Calculated properties

beta-cristobalite aluminum orthophosphate | r²SCAN | shear modulus of elasticity: 41 GPa | Young's modulus (Y): 110 GPa; vs experiment: AlPO4 (berlinite, P3121): shear modulus = 33 GPa (298 K, isotropic average, constant electric field)